First-principles data

## AgAu5Ge in P4/mmm
r2SCAN results
average net Bader charge per Ag atom: 0.31 e
average net Bader charge per Au atom: -0.18 e
average net Bader charge per Ge atom: 0.61 e

## CuAg5 in C2/m
r2SCAN results
average net Bader charge per Cu atom: 0.11 e
average net Bader charge per Ag atom: -0.02 e

## KLa(CO3)2 in C2/c
r2SCAN results
average net Bader charge per K atom: 0.89 e
average net Bader charge per La atom: 2.31 e
average net Bader charge per C atom: 2.36 e
average net Bader charge per O atom: -1.32 e

## DySCl in P21/c
r2SCAN results
average net Bader charge per Dy atom: 2.03 e
average net Bader charge per S atom: -1.27 e
average net Bader charge per Cl atom: -0.76 e

## La2AgAl3Ge4 in P-4m2
r2SCAN results
average net Bader charge per La atom: 1.53 e
average net Bader charge per Ag atom: -0.37 e
average net Bader charge per Al atom: 1.32 e
average net Bader charge per Ge atom: -1.66 e

## ZrNb3Ga2C2 in P3m1
r2SCAN results
average net Bader charge per Zr atom: 1.56 e
average net Bader charge per Nb atom: 1.29 e
average net Bader charge per Ga atom: -0.78 e
average net Bader charge per C atom: -1.93 e

## Sc3Zr3IrTe2 in P-62m
r2SCAN results
average net Bader charge per Sc atom: 1.31 e
average net Bader charge per Zr atom: 0.93 e
average net Bader charge per Ir atom: -3.12 e
average net Bader charge per Te atom: -1.80 e

## Sr2FeTiO6 in P4/mmm
r²SCAN+U results
average net Bader charge per Sr atom: 1.63 e
average net Bader charge per Fe atom: 1.97 e
average net Bader charge per Ti atom: 2.37 e
average net Bader charge per O atom: -1.27 e

## ScCoCuSi2 in I-4m2
r2SCAN results
average net Bader charge per Sc atom: 1.60 e
average net Bader charge per Co atom: -0.41 e
average net Bader charge per Cu atom: -0.40 e
average net Bader charge per Si atom: -0.39 e

## Ce2InS5 in Pbam
r2SCAN results
average net Bader charge per Ce atom: 1.95 e
average net Bader charge per In atom: 1.45 e
average net Bader charge per S atom: -1.07 e

## NaCu4S4 in P-3m1
r2SCAN results
average net Bader charge per Na atom: 0.86 e
average net Bader charge per Cu atom: 0.50 e
average net Bader charge per S atom: -0.72 e

## Hg3Ta2(SO4)F10 in Fdd2
r²SCAN+rVV10 results
average net Bader charge per Hg atom: 0.58 e
average net Bader charge per Ta atom: 3.26 e
average net Bader charge per S atom: 4.12 e
average net Bader charge per O atom: -1.38 e
average net Bader charge per F atom: -0.69 e

## NH4Fe(HAsO4)2 in P-1
r²SCAN+U results
average net Bader charge per N atom: -1.31 e
average net Bader charge per H atom: 0.57 e
average net Bader charge per Fe atom: 2.04 e
average net Bader charge per As atom: 2.85 e
average net Bader charge per O atom: -1.24 e

## La5Pd5Au2 in C2/m
r2SCAN results
average net Bader charge per La atom: 1.49 e
average net Bader charge per Pd atom: -1.08 e
average net Bader charge per Au atom: -1.04 e

## Ce5Fe2B6 in R-3m
r2SCAN results
average net Bader charge per Ce atom: 0.72 e
average net Bader charge per Fe atom: -0.26 e
average net Bader charge per B atom: -0.51 e

## C16H13ClFN3O2S in P-1
r²SCAN+rVV10 results
average net Bader charge per C atom: 0.15 e
average net Bader charge per H atom: 0.08 e
average net Bader charge per O atom: -1.37 e
average net Bader charge per N atom: -1.03 e
average net Bader charge per S atom: 3.21 e
average net Bader charge per Cl atom: -0.21 e

## Y2Nb3Si4 in P41212
r2SCAN results
average net Bader charge per Y atom: 1.56 e
average net Bader charge per Nb atom: 0.76 e
average net Bader charge per Si atom: -1.35 e

## AgMo6Se8 in R-3
r2SCAN results
average net Bader charge per Ag atom: 0.45 e
average net Bader charge per Mo atom: 0.86 e
average net Bader charge per Se atom: -0.70 e

## Mg4Pd2In3 in C2/m
r2SCAN results
average net Bader charge per Mg atom: 1.51 e
average net Bader charge per Pd atom: -1.88 e
average net Bader charge per In atom: -0.76 e

## KYB12 in Fm-3m
r2SCAN results
average net Bader charge per K atom: 0.78 e
average net Bader charge per Y atom: 2.12 e
average net Bader charge per B atom: -0.24 e

## NiAmAtO6 in P312
r²SCAN+U results
average net Bader charge per Ni atom: 1.37 e
average net Bader charge per Am atom: 2.49 e
average net Bader charge per At atom: 2.83 e
average net Bader charge per O atom: -1.11 e

## La2CuTiO6 in P21/c
r²SCAN+U results
average net Bader charge per La atom: 2.16 e
average net Bader charge per Cu atom: 1.24 e
average net Bader charge per Ti atom: 2.34 e
average net Bader charge per O atom: -1.32 e

## CoNiRhPt in I-4m2
r2SCAN results
average net Bader charge per Co atom: 0.57 e
average net Bader charge per Ni atom: 0.26 e
average net Bader charge per Rh atom: -0.17 e
average net Bader charge per Pt atom: -0.66 e

## β-CaCu in Pnma
r2SCAN results
average net Bader charge per Ca atom: 1.30 e
average net Bader charge per Cu atom: -1.30 e

## C30H32N2 in P-1
r²SCAN+rVV10 results
average net Bader charge per C atom: 0.04 e
average net Bader charge per H atom: 0.03 e
average net Bader charge per N atom: -1.07 e

## Mg2NbNi3Sb3 in Cc
r2SCAN results
average net Bader charge per Mg atom: 1.62 e
average net Bader charge per Nb atom: 1.21 e
average net Bader charge per Ni atom: -0.86 e
average net Bader charge per Sb atom: -0.62 e

## C8H5F2N3S in P21/c
r²SCAN+rVV10 results
average net Bader charge per C atom: 0.33 e
average net Bader charge per H atom: 0.25 e
average net Bader charge per N atom: -0.94 e
average net Bader charge per S atom: 0.28 e
average net Bader charge per F atom: -0.69 e

## M'-type yttrium orthotantalate
r2SCAN results
average net Bader charge per Y atom: 2.30 e
average net Bader charge per Ta atom: 2.98 e
average net Bader charge per O atom: -1.32 e

## Na2BiInBr6 in R3
r²SCAN+rVV10 results
average net Bader charge per Na atom: 0.88 e
average net Bader charge per Bi atom: 1.53 e
average net Bader charge per In atom: 0.76 e
average net Bader charge per Br atom: -0.67 e

## Cs2LiVF6 in C2/m
r²SCAN+U results
average net Bader charge per Cs atom: 0.93 e
average net Bader charge per Li atom: 0.91 e
average net Bader charge per V atom: 2.07 e
average net Bader charge per F atom: -0.81 e

## RbLuBeS3 in Cmcm
r2SCAN results
average net Bader charge per Rb atom: 0.84 e
average net Bader charge per Lu atom: 1.99 e
average net Bader charge per Be atom: 1.67 e
average net Bader charge per S atom: -1.50 e

## Tl6NpCl12 in P-1
r²SCAN+U results
average net Bader charge per Tl atom: 0.88 e
average net Bader charge per Np atom: 2.36 e
average net Bader charge per Cl atom: -0.63 e